{"formula": "Cd₄Zn₂Se₅Te", "sg": "P3m1, #156", "xc": "Stillinger-Weber (force field)", "conventional cell volume (12 atoms) [Å³]": 321.8}
{"formula": "CaMnO₂", "sg": "C2/m, #12", "xc": "PET-OMat-S (machine-learned potential)", "unit-cell volume [Å³]": 101.4, "number of atoms in the cell": 8}
{"formula": "Cs₂HOCl", "sg": "P2₁/m, #11", "xc": "r2SCAN meta-GGA", "volume of the conventional unit cell (Z = 2) [Å³]": 285.3}
{"formula": "Ca₂Pt₃O₈", "sg": "R3̄m, #166", "xc": "SevenNet-0 (machine-learned potential)", "volume of the unit cell (hexagonal axes) [Å³]": 533.4, "number of atoms in the cell": 39, "volume per atom [Å³]": 13.68}
{"formula": "Sr₂CoAuIn₄", "sg": "Amm2, #38", "xc": "MACE-MPA-0 (machine-learned potential)", "conventional cell volume [Å³]": 403.7, "number of atoms in the cell": 16}
{"formula": "Zr₂TaNb₂Fe", "sg": "C2/m, #12", "xc": "BEEF-vdW", "unit cell volume (12 atoms) [Å³]": 225.4}
{"formula": "ZrClF", "sg": "P6₃/mmc, #194", "xc": "DFT-LDA", "unit cell volume [Å³]": 128.9, "number of formula units Z": 2}
{"formula": "Ag₂GaBS₄", "sg": "I4̄, #82", "xc": "r2SCAN meta-GGA", "volume of the conventional unit cell [Å³]": 300.0, "number of atoms in the cell": 16}
{"formula": "PbBeF₄", "sg": "I4̄2m, #121", "xc": "r2SCAN+rVV10", "unit cell volume (12 atoms) [Å³]": 164.2}
{"formula": "Zr₂MnB₁₀", "sg": "Pbam, #55", "xc": "DFT (PBE)", "conventional cell volume (Z = 2) [Å³]": 254.5}
{"formula": "Zn₂VO₄", "sg": "Fd3̄m, #227", "xc": "MACE-MPA-0 (machine-learned potential)", "volume of the conventional unit cell (56 atoms) [Å³]": 619.3}
{"formula": "InGa₂BP₄", "sg": "R3m, #160", "xc": "GFN1-xTB (tight binding)", "unit cell volume (hexagonal axes) [Å³]": 497.0, "number of atoms in the cell": 24}
{"formula": "RbK₅AsBi", "sg": "P6̄m2, #187", "xc": "DFT (PBEsol)", "unit cell volume [Å³]": 331.3, "number of atoms in the cell": 8}
{"formula": "GaTaO₄", "sg": "I4₁md, #109", "xc": "r2SCAN meta-GGA", "unit cell volume (24 atoms) [Å³]": 260.4, "volume per atom [Å³]": 10.85}
{"formula": "FeBi2F8", "sg": "C2/m", "xc": "r2SCAN+rVV10", "cell volume (22 atoms) [Å³]": 314.2}
{"formula": "Sc3Mg4Al", "sg": "P4mm", "xc": "DFT (PBEsol)", "cell volume [Å³]": 173.1, "number of formula units Z": 1, "volume per atom [Å³]": 21.64}